formula & symmetry & theory & result \\
\hline
Na4Sn3F10 & C2/c & r²SCAN shifted to the HSE06 gap & index of refraction along b at a wavelength of 589 nm 1.61; RI (589 nm, ⊥ bc plane) 1.61; c-axis refractive index at 589 nm 1.67 \\
C$_{15}$H$_{12}$Cl$_2$N$_2$O$_2$ & P$\bar{1}$ & r²SCAN+rVV10 shifted to the HSE06 gap & refractive index for 589 nm light polarised at an angle of 23° to the a-axis 1.55; principal refractive index at 589 nm approximately along b* 1.97; principal refractive index at 589 nm (axis inclined 13° to c) 2.36 \\
Tl₂CeSe₂Cl₂ & I4/mmm & r²SCAN+rVV10 shifted to the HSE06 gap & ordinary refractive index at 589 nm 2.61; c-axis refractive index at 589 nm 2.71 \\
Ni$_7$O$_{21}$Sr$_9$ & R$\bar{3}$c & r²SCAN+U shifted to the HSE06 gap & ordinary refractive index at 589 nm 2.35; c-axis refractive index at 589 nm 2.56 \\
Bi$_5$FO$_7$ & P$\bar{1}$ & r²SCAN+rVV10 shifted to the HSE06 gap & refractive index for 589 nm light polarised at an angle of 36° to the b-axis 2.31; principal refractive index at 589 nm (axis inclined 51° to c) 2.34; 589 nm index of refraction with vibration direction approximately normal to (100) 2.42 \\
F$_9$O$_6$Y$_7$ & C2 & r²SCAN shifted to the HSE06 gap & c-axis refractive index at 589 nm 1.72; index of refraction along b at a wavelength of 589 nm 1.76; refractive index for 589 nm light polarised parallel to the a-axis 1.76 \\
Li$_3$Se$_6$Sr$_2$U & C2/m & r²SCAN+rVV10 shifted to the HSE06 gap & index of refraction along b at a wavelength of 589 nm 2.63; refractive index for 589 nm light polarised parallel to the a-axis 2.63; index of refraction at 589 nm for light polarized perpendicular to the ab-plane 2.67 \\
Ce1 Li2 O2 Pr1 Te2 & P4mm & r²SCAN shifted to the HSE06 gap & ordinary refractive index at 589 nm 2.31; c-axis refractive index at 589 nm 2.24 \\
LiCu5Br6 & P3m1 & r²SCAN+rVV10 shifted to the HSE06 gap & ordinary refractive index at 589 nm 2.08; c-axis refractive index at 589 nm 2.11 \\
AsBiCNa$_2$O$_7$ & P2$_1$/m & r²SCAN shifted to the HSE06 gap & index of refraction along b at a wavelength of 589 nm 1.74; refractive index for 589 nm light polarised at an angle of 29° to the a-axis 1.77; principal refractive index at 589 nm (axis inclined 30° to c) 1.80 \\
CsLaNb2O7 & P4/mmm & r²SCAN shifted to the HSE06 gap & ordinary refractive index at 589 nm 2.07; c-axis refractive index at 589 nm 2.11 \\
AgCuF$_6$Fr$_2$ & I4/mmm & r²SCAN shifted to the HSE06 gap & ordinary refractive index at 589 nm 2.76; c-axis refractive index at 589 nm 5.48 \\